First-principles data

Rh5Pd (space group Cmmm, #65) | r2SCAN | ⟨q_Bader⟩(Rh) 0.02 e | ⟨q_Bader⟩(Pd) -0.09 e
Mg6MnPt5 (space group Immm, #71) | r2SCAN | ⟨q_Bader⟩(Mg) 1.60 e | ⟨q_Bader⟩(Mn) 0.20 e | ⟨q_Bader⟩(Pt) -1.96 e
Nb4MnPt5 (space group P4/mmm) | r2SCAN | ⟨q_Bader⟩(Nb) 1.14 e | ⟨q_Bader⟩(Mn) 0.89 e | ⟨q_Bader⟩(Pt) -1.09 e
C2H10MgN8O4 (space group P2_1/c, #14) | r2SCAN+rVV10 | ⟨q_Bader⟩(Mg) 1.77 e | ⟨q_Bader⟩(C) 1.06 e | ⟨q_Bader⟩(O) -1.32 e | ⟨q_Bader⟩(N) -0.50 e | ⟨q_Bader⟩(H) 0.53 e
Ag2PbNpBr8 (space group P-1, #2) | r2SCAN+U | ⟨q_Bader⟩(Ag) 0.51 e | ⟨q_Bader⟩(Pb) 1.22 e | ⟨q_Bader⟩(Np) 2.16 e | ⟨q_Bader⟩(Br) -0.55 e
Eu2CdP2 (space group Cmc2_1, #36) | r2SCAN+rVV10 | ⟨q_Bader⟩(Eu) 1.34 e | ⟨q_Bader⟩(Cd) 0.31 e | ⟨q_Bader⟩(P) -1.50 e
YNiTe2 (space group P2/m, #10) | r2SCAN+rVV10 | ⟨q_Bader⟩(Y) 1.76 e | ⟨q_Bader⟩(Ni) -0.03 e | ⟨q_Bader⟩(Te) -0.86 e
CsNb6I11 (space group P6322) | r2SCAN+rVV10 | ⟨q_Bader⟩(Cs) 0.86 e | ⟨q_Bader⟩(Nb) 0.88 e | ⟨q_Bader⟩(I) -0.56 e